Computed values

At the r2SCAN level, Ir2PtSn3 in P63/mcm shows a cell volume V of 236.6 Å³ and a number of formula units Z of 2. At the r2SCAN level, orthorhombic Ge$_{2}$SiS$_{6}$ in Ibam shows a unit cell volume of 866.9 Å³ and a number of atoms in the cell of 36. At the r2SCAN+U level, triclinic Fe$_{5}$O(OH)$_{3}$F$_{6}$ in P1 shows a cell volume of 189.9 Å³ and a number of formula units Z of 1. According to r2SCAN, hexagonal Zr$_{4}$AlPb$_{2}$N$_{2}$ (zirconium aluminum lead nitride) in P6$_{3}$/mmc has a unit cell volume (Z = 2) of 352.1 Å³.